Crystal  Space group  System  Method  Remark  Result
tetragonal FeZr2  -  -  r2SCAN  -  rms displacement at 298 K (Zr, c) 0.094 Å; rms displacement at 298 K (Zr, perpendicular to c) 0.099 Å; rms displacement at 298 K (Fe, c) 0.109 Å; rms displacement at 298 K (Fe, perpendicular to c) 0.098 Å
NbOCl3  P-421m  holes  r2SCAN + spin-orbit coupling  The holes are so heavy that they may hop rather than move in bands, which the calculation assumes  Seebeck coefficient at 600 K (doping 1e+18 per cm³) 851 μV/K; Seebeck coefficient at 600 K (doping 1e+19 per cm³) 652 μV/K; Seebeck coefficient at 600 K (doping 1e+20 per cm³) 454 μV/K; Seebeck coefficient at 600 K (doping 1e+21 per cm³) 256 μV/K
Br6CdPuRb  P-31c  -  r2SCAN+U  -  band centre from the valence band top (filled shells, Pu 5f) -0.57 eV; electrons per atom (filled shells, Br 4p) 5.5; band centre from the valence band top (filled shells, Br 4p) -1.93 eV
C14H10Cl4  P21  -  r2SCAN + spin-orbit coupling  -  valence spin splitting 0.00 meV; conduction spin splitting 0.00 meV
Li7O6Sb  R3  -  r2SCAN  signs depend on the cell's orientation  ions' part of the Pockels coefficient (r13) -0.43 pm/V; ions' part of the Pockels coefficient (r33) -0.14 pm/V; ions' part of the Pockels coefficient (r11) 0.33 pm/V; ions' part of the Pockels coefficient (r41) -0.12 pm/V; ions' part of the Pockels coefficient (r22) -0.27 pm/V; ions' part of the Pockels coefficient (r51) 0.08 pm/V
Ag2F6KRh  R-3  -  HSE06  -  calculated band gap 3.79 eV
MnTe  Pnma  -  r2SCAN  -  mean spins with what they induce (Mn) 4.75 μB
Au5HgSi  P4/mmm  -  r2SCAN  -  volume 18.1 Å³ per atom